Simulation summary

Task: estimate the r2SCAN+rVV10 result for Ag2RbCs2Br7 (I4/mmm).
Answer: Rb quadrupolar coupling constant C_Q (absolute value) 0.162 MHz and highest pure quadrupole resonance frequency of rubidium 0.081 MHz

Q: What does r²SCAN give for In4PdMg (I4/mcm)?
A: The Pd quadrupolar coupling constant C_Q (absolute value) is 20.7 MHz, the highest pure quadrupole resonance frequency of palladium is 6.21 MHz, the electric field gradient V_zz at In is -5.09 ×10²¹ V/m², the electric field gradient asymmetry η at the indium nucleus is 0.64, the In quadrupolar coupling constant C_Q (absolute value) is 95.1 MHz and the highest pure quadrupole resonance frequency of indium is 15.3 MHz.

Task: estimate the r2SCAN+U result for PaGeMoO6 (P-31c).
Answer: Mo quadrupolar coupling constant C_Q (absolute value) 0.436 MHz, highest pure quadrupole resonance frequency of molybdenum 0.131 MHz, electric field gradient V_zz at O 8.01 ×10²¹ V/m², electric field gradient asymmetry η at the oxygen nucleus 0.57, O quadrupolar coupling constant C_Q (absolute value) 4.96 MHz and highest pure quadrupole resonance frequency of oxygen 1.41 MHz

Task: estimate the r2SCAN+rVV10 result for PbCaSrBr6 (P4_2nm).
Answer: Ca quadrupolar coupling constant C_Q (absolute value) 0.632 MHz, highest pure quadrupole resonance frequency of calcium 0.133 MHz, electric field gradient V_zz at Pb -3.71 ×10²¹ V/m² and electric field gradient asymmetry η at the lead nucleus 0.74

Q: What does r²SCAN give for Sr2MgZn3Si4 (P-4m2)?
A: The Mg quadrupolar coupling constant C_Q (absolute value) is 4.27 MHz and the highest pure quadrupole resonance frequency of magnesium is 1.28 MHz.

Task: estimate the r2SCAN+U result for Pu3CoRb2O12 (P-1).
Answer: Co quadrupolar coupling constant C_Q (absolute value) 45.3 MHz and highest pure quadrupole resonance frequency of cobalt 9.37 MHz

Task: estimate the r²SCAN result for Ba7In(BO3)6 (R-3).
Answer: B quadrupolar coupling constant C_Q (absolute value) 2.56 MHz and highest pure quadrupole resonance frequency of boron 1.29 MHz

Task: estimate the r²SCAN result for In3RhNi2Mg3 (P-62m).
Answer: In quadrupolar coupling constant C_Q (absolute value) 112 MHz and highest pure quadrupole resonance frequency of indium 18.6 MHz

Q: What does r²SCAN give for Ba2La2MgTi3O12 (R-3m)?
A: The La quadrupolar coupling constant C_Q (absolute value) is 34.6 MHz, the highest pure quadrupole resonance frequency of lanthanum is 7.42 MHz, the electric field gradient V_zz at Mg is 0.59 ×10²¹ V/m², the electric field gradient asymmetry η at the magnesium nucleus is 0.00, the Mg quadrupolar coupling constant C_Q (absolute value) is 2.85 MHz and the highest pure quadrupole resonance frequency of magnesium is 0.855 MHz.

Task: estimate the r²SCAN result for Al6Sr4O12Te sodalite.
Answer: Al quadrupolar coupling constant C_Q (absolute value) 4.99 MHz, highest pure quadrupole resonance frequency of aluminum 1.50 MHz, electric field gradient V_zz at O 2.23 ×10²¹ V/m², electric field gradient asymmetry η at the oxygen nucleus 0.73, O quadrupolar coupling constant C_Q (absolute value) 1.38 MHz and highest pure quadrupole resonance frequency of oxygen 0.383 MHz

Q: What does r²SCAN give for InZr2Sc (Cmcm)?
A: The Zr quadrupolar coupling constant C_Q (absolute value) is 8.73 MHz, the highest pure quadrupole resonance frequency of zirconium is 2.54 MHz, the electric field gradient V_zz at In is 0.90 ×10²¹ V/m², the electric field gradient asymmetry η at the indium nucleus is 0.01, the In quadrupolar coupling constant C_Q (absolute value) is 16.8 MHz and the highest pure quadrupole resonance frequency of indium is 2.80 MHz.

Task: estimate the r²SCAN result for Rh5TaTi2 (Pbam).
Answer: Ta quadrupolar coupling constant C_Q (absolute value) 909 MHz and highest pure quadrupole resonance frequency of tantalum 194 MHz

Task: estimate the r²SCAN result for Al11CrCa (C2/m).
Answer: Cr quadrupolar coupling constant C_Q (absolute value) 4.62 MHz and highest pure quadrupole resonance frequency of chromium 2.36 MHz

Task: estimate the r²SCAN result for AlMg2Sc (Cmcm).
Answer: Mg quadrupolar coupling constant C_Q (absolute value) 3.89 MHz, highest pure quadrupole resonance frequency of magnesium 1.12 MHz, electric field gradient V_zz at Al 1.51 ×10²¹ V/m², electric field gradient asymmetry η at the aluminum nucleus 0.33, Al quadrupolar coupling constant C_Q (absolute value) 5.34 MHz and highest pure quadrupole resonance frequency of aluminum 1.57 MHz

Q: What does r²SCAN give for Ni4HfSi2 (P4_2/mnm)?
A: The Ni quadrupolar coupling constant C_Q (absolute value) is 3.07 MHz, the highest pure quadrupole resonance frequency of nickel is 1.54 MHz, the electric field gradient V_zz at Si is -1.21 ×10²¹ V/m² and the electric field gradient asymmetry η at the silicon nucleus is 0.27.

Q: What does r²SCAN give for AuCoZr (Cmcm)?
A: The Co quadrupolar coupling constant C_Q (absolute value) is 48.3 MHz and the highest pure quadrupole resonance frequency of cobalt is 10.2 MHz.

Task: estimate the r²SCAN result for InMn2Hf2 (Cmmm).
Answer: Mn quadrupolar coupling constant C_Q (absolute value) 36.6 MHz, highest pure quadrupole resonance frequency of manganese 9.89 MHz, electric field gradient V_zz at In 13.7 ×10²¹ V/m², electric field gradient asymmetry η at the indium nucleus 0.63, In quadrupolar coupling constant C_Q (absolute value) 256 MHz and highest pure quadrupole resonance frequency of indium 41.2 MHz

Q: What does r²SCAN give for NH4ZrSnF7 (Pmna)?
A: The Zr quadrupolar coupling constant C_Q (absolute value) is 16.2 MHz, the highest pure quadrupole resonance frequency of zirconium is 4.52 MHz, the electric field gradient V_zz at Sn is -20.7 ×10²¹ V/m² and the electric field gradient asymmetry η at the tin nucleus is 0.19.

Task: estimate the r2SCAN+rVV10 result for C14H10BrMnN2O3S (P-1).
Answer: S quadrupolar coupling constant C_Q (absolute value) 36.4 MHz, highest pure quadrupole resonance frequency of sulfur 20.3 MHz, electric field gradient V_zz at Br 29.4 ×10²¹ V/m², electric field gradient asymmetry η at the bromine nucleus 0.10, Br quadrupolar coupling constant C_Q (absolute value) 220 MHz and highest pure quadrupole resonance frequency of bromine 110 MHz

Q: What does r²SCAN give for ZnPd3 (P6_3/mmc)?
A: The Zn quadrupolar coupling constant C_Q (absolute value) is 0.550 MHz and the highest pure quadrupole resonance frequency of zinc is 0.165 MHz.

Q: What does r²SCAN give for NiSr8Ba2 (P-1)?
A: The Ni quadrupolar coupling constant C_Q (absolute value) is 2.48 MHz and the highest pure quadrupole resonance frequency of nickel is 1.26 MHz.

Task: estimate the r²SCAN result for CrCoP2 (Pmn21).
Answer: Co quadrupolar coupling constant C_Q (absolute value) 4.09 MHz and highest pure quadrupole resonance frequency of cobalt 0.828 MHz

Task: estimate the r²SCAN result for Pd3NiZrHf2As4 (Pm).
Answer: Ni quadrupolar coupling constant C_Q (absolute value) 14.9 MHz and highest pure quadrupole resonance frequency of nickel 7.64 MHz

Task: estimate the r²SCAN result for Ga3CoSc8 (P6_3mc).
Answer: Ga quadrupolar coupling constant C_Q (absolute value) 15.4 MHz and highest pure quadrupole resonance frequency of gallium 7.98 MHz

Q: What does r²SCAN give for Ba2PdAu6Si (R-3m)?
A: The Pd quadrupolar coupling constant C_Q (absolute value) is 94.4 MHz, the highest pure quadrupole resonance frequency of palladium is 28.3 MHz, the electric field gradient V_zz at Si is 2.07 ×10²¹ V/m² and the electric field gradient asymmetry η at the silicon nucleus is 0.00.

Q: What does r2SCAN+rVV10 give for PdCs2ICl3 (Amm2)?
A: The I quadrupolar coupling constant C_Q (absolute value) is 1045 MHz and the highest pure quadrupole resonance frequency of iodine is 313 MHz.

Q: What does r²SCAN give for Bi2Pd5Ca (Immm)?
A: The Bi quadrupolar coupling constant C_Q (absolute value) is 528 MHz and the highest pure quadrupole resonance frequency of bismuth is 87.3 MHz.

Q: What does r²SCAN give for In2NbZr (P4/mmm)?
A: The Nb quadrupolar coupling constant C_Q (absolute value) is 42.9 MHz, the highest pure quadrupole resonance frequency of niobium is 7.14 MHz, the electric field gradient V_zz at In is -14.2 ×10²¹ V/m², the electric field gradient asymmetry η at the indium nucleus is 0.09, the In quadrupolar coupling constant C_Q (absolute value) is 265 MHz and the highest pure quadrupole resonance frequency of indium is 44.2 MHz.

Task: estimate the r2SCAN+rVV10 result for InSBr (P3m1).
Answer: S quadrupolar coupling constant C_Q (absolute value) 9.07 MHz, highest pure quadrupole resonance frequency of sulfur 4.54 MHz, electric field gradient V_zz at Br -2.04 ×10²¹ V/m², electric field gradient asymmetry η at the bromine nucleus 0.00, Br quadrupolar coupling constant C_Q (absolute value) 15.2 MHz and highest pure quadrupole resonance frequency of bromine 7.61 MHz

Q: What does r2SCAN+rVV10 give for UNa2I6 (R-3)?
A: The I quadrupolar coupling constant C_Q (absolute value) is 175 MHz and the highest pure quadrupole resonance frequency of iodine is 52.5 MHz.

Task: estimate the r2SCAN+rVV10 result for MnNi2Te6 (C2/m).
Answer: Mn quadrupolar coupling constant C_Q (absolute value) 6.93 MHz and highest pure quadrupole resonance frequency of manganese 2.05 MHz

Q: What does r²SCAN give for NaBaAsF6 (P312)?
A: The Ba quadrupolar coupling constant C_Q (absolute value) is 22.1 MHz, the highest pure quadrupole resonance frequency of barium is 11.0 MHz, the electric field gradient V_zz at As is 0.52 ×10²¹ V/m², the electric field gradient asymmetry η at the arsenic nucleus is 0.00, the As quadrupolar coupling constant C_Q (absolute value) is 3.91 MHz and the highest pure quadrupole resonance frequency of arsenic is 1.95 MHz.